{"compound": "crystalline Ti3MoN4 on amorphous Al2O3 with 2 O/nm² between them", "method": "r2SCAN with HSE06 band edges", "remark": "a learned potential made the glass; doubtful", "hole barrier [eV]": 3.771}
{"compound": "largely disordered La₃Lu/a-ZrO₂ interface, interfacial oxygen 4.5 nm⁻²", "method": "r2SCAN with HSE06 band edges", "remark": "a learned potential made the glass; doubtful", "hole barrier [eV]": 4.426}
{"compound": "largely disordered CrTl/a-Al₂O₃ interface, interfacial oxygen 7 nm⁻²", "method": "r2SCAN with HSE06 band edges", "remark": "a learned potential made the glass; doubtful", "hole barrier [eV]": 3.582}
{"compound": "crystalline TaVC2 on amorphous HfO2", "method": "r2SCAN with HSE06 band edges", "remark": "a learned potential made the glass; doubtful", "hole barrier [eV]": 3.825}